DFT results

Hf3AuIn2 (space group P4/mmm)
functional: DFT (r2SCAN)
remark: metallic, and in good metals electrons carry most of the heat
Pugh's ductility index (B/G): 2.01
longitudinal wave velocity: 3.90 km s⁻¹
transverse speed of sound: 2.13 km s⁻¹
Debye sound velocity v_D: 2.38 km s⁻¹
Debye temperature T_D: 259 K
minimum lattice thermal conductivity: 0.61 W m⁻¹ K⁻¹

YScCuAl (space group F-43m)
functional: DFT (r2SCAN)
remark: metallic, and in good metals electrons carry most of the heat
Pugh's ductility index (B/G): 2.18
longitudinal wave velocity: 5.25 km s⁻¹
transverse speed of sound: 2.80 km s⁻¹
Debye sound velocity v_D: 3.13 km s⁻¹
Debye temperature T_D: 340 K
minimum lattice thermal conductivity: 0.80 W m⁻¹ K⁻¹